Computed values

r²SCAN+rVV10 run on IrBr3 in No. 148 (remark: without LO-TO splitting) finished: highest-frequency Γ mode without LO–TO splitting = 224 cm^-1
r²SCAN run on LiIn3 in I4/mmm finished: average volume per atom = 23 Å³/atom
PBE run on Zr5Si3B in No. 193 finished: mass density = 5.80 g/cm^3, energy relative to competing phases = 78 meV atom⁻¹, cohesive energy of the solid = 6.49 eV/atom, electronic density of states at the Fermi level N(E_F) = 0.67 per eV per atom
PBE run on hexagonal InN, C(N), dopant: C, 12.5% finished: unit-cell edge length a = 3.586 angstrom, c-axis lattice parameter = 5.838 angstrom, average distance from the impurity site to the 4 nearest atoms = 2.195 angstrom, relative change in mean atomic volume = 1.025 %